Calculated properties

InGa₃Sb₄ (space group Amm2) by PET-OMAD-S+D3(BJ) (machine-learned potential) → lowest optical phonon at the zone centre (negative if imaginary) 26.60 cm⁻¹, mean lattice thermal conductivity at 300 K 10.20 W/(m K), mean lattice thermal conductivity at 300 K with a single isotope of each element 10.30 W/(m K)